{"formula": "In2AlGaO6", "sg": "R3", "xc": "MACE-MPA-0 (machine-learned potential)", "unit-cell volume (hexagonal axes, 30 atoms) [Å³]": 335.5}
{"formula": "Ne", "sg": "P63/mmc", "xc": "HSE06+D3", "remark": "doubtful: two programs disagree under rVV10", "unit cell volume [Å³]": 36.68, "number of atoms in the cell": 2}
{"formula": "Janus SnSSe", "xc": "PBEsol+D3", "volume of the unit cell (3 atoms) [Å³]": 70.41}
{"formula": "tetragonal GaCa", "sg": "#141", "xc": "r²SCAN", "unit cell volume (16 atoms) [Å³]": 417.4}